DFT results

Au3Ag2CuIn2 in Cm, monoclinic by DFT (PBEsol) → conventional cell volume 281.6 Å³, number of atoms in the cell 16
P4O7 in P1 by hybrid DFT (HSE06) → conventional cell volume (11 atoms) 184.2 Å³
Ba3Sb2O3 in P63mc, hexagonal by DFT (r2SCAN) → conventional cell volume (16 atoms) 433.3 Å³, volume per atom 27.08 Å³
Cd3Hg3SSe5 in P3m1, trigonal by SevenNet-l3i5+D3(BJ) (machine-learned potential) → conventional cell volume 343.3 Å³, number of atoms in the cell 12, volume per atom 28.61 Å³
Ni2Ga2Si in P-3m1 by DFT (r2SCAN) → conventional cell volume (Z = 1) 65.05 Å³
Nb by DFT (PBEsol) → conventional cell volume 35.03 Å³, number of atoms in the cell 2
Pt2NiCu5 in R3m, rhombohedral by PET-OMat-S (machine-learned potential) → conventional cell volume (hexagonal axes, Z = 3) 309.3 Å³, volume per atom 12.89 Å³
Ru4NiCu3Al8 in Amm2, orthorhombic by PET-OMat-S (machine-learned potential) → conventional cell volume (32 atoms) 425.8 Å³, volume per atom 13.30 Å³
Sc5Sb2 in Cmcm, orthorhombic by r²SCAN+rVV10 → conventional cell volume (28 atoms) 650.2 Å³
La2CoN in Immm by r²SCAN+rVV10 → conventional cell volume 191.2 Å³, number of formula units Z 2
4H-Cu in P63/mmc by EAM (force field) → conventional cell volume 47.18 Å³, number of atoms in the cell 4, volume per atom 11.80 Å³
Nb2Ru in I4/mmm, tetragonal by hybrid DFT (HSE06) → conventional cell volume (Z = 2) 97.73 Å³
LiBaN in P42/mmc, tetragonal by PET-OMat-S (machine-learned potential) → conventional cell volume (6 atoms) 127.1 Å³
Ca2HgCuP2 in P-6m2, hexagonal by r²SCAN+SOC → conventional cell volume 124.5 Å³, number of atoms in the cell 6, volume per atom 20.74 Å³
CoCuAl5 in Cm by DFT (PBEsol) → conventional cell volume 196.7 Å³, number of formula units Z 2
stannite Cu2CdSnSe4 in I-42m, tetragonal by PET-OMat-S (machine-learned potential) → conventional cell volume (16 atoms) 405.3 Å³
Mg2Ga2PN in Imma, orthorhombic by BEEF-vdW → conventional cell volume (24 atoms) 411.0 Å³, volume per atom 17.13 Å³
Pt2TiTeSe5 in Cm, monoclinic by MACE-MPA-0 (machine-learned potential) (remark: doubtful: it relaxed to a cell whose proportions differ from the given one's by over 8%) → conventional cell volume (18 atoms) 444.1 Å³
tolovkite (IrSbS) in P213, cubic by DFT (r2SCAN) → conventional cell volume (12 atoms) 224.2 Å³
ZrCuGa in P63/mmc, hexagonal by optB88-vdW → conventional cell volume 100.1 Å³, number of atoms in the cell 6
CdAg2Sn in F-43m, cubic by DFT (PBE) → conventional cell volume 343.1 Å³, number of atoms in the cell 16, volume per atom 21.45 Å³
Rb2SeBr4 in I4/mmm by SevenNet-l3i5 (machine-learned potential) → conventional cell volume 581.2 Å³, number of formula units Z 2, volume per atom 41.51 Å³
Mg2Cd3Se5 in R-3m, rhombohedral by PET-MAD-S 1.6 (machine-learned potential) → conventional cell volume (hexagonal axes) 659.7 Å³, number of formula units Z 3
Ni8Zn in I4/mmm by HISS (remark: doubtful: the cell isn't fully relaxed) → conventional cell volume 219.1 Å³, number of atoms in the cell 18
Ta8Ru3Mg in P4/mmm, tetragonal by r²SCAN+SOC → conventional cell volume (Z = 1) 203.9 Å³
ZrGeTe in P4/nmm by DFT (r2SCAN) → conventional cell volume 143.2 Å³, number of formula units Z 2
Fr2Na3BrCl4 in Cm by DFT (r2SCAN) → conventional cell volume 642.3 Å³, number of formula units Z 2, volume per atom 32.11 Å³
Hg2Zn3S2Te3 in Imm2 by optB88-vdW → conventional cell volume 571.4 Å³, number of formula units Z 2
Ti2WIn in Fm-3m by DFT (r2SCAN) → conventional cell volume (16 atoms) 273.6 Å³, volume per atom 17.10 Å³
CdSiAs2 in C222, orthorhombic by r²SCAN+rVV10 → conventional cell volume 567.6 Å³, number of atoms in the cell 24
Ca2MgAg3Sn4 in P-4m2 by DFT (r2SCAN) → conventional cell volume (10 atoms) 245.9 Å³
LiBF4 in I41/amd, tetragonal by DFT (r2SCAN) → conventional cell volume 228.5 Å³, number of formula units Z 4, volume per atom 9.520 Å³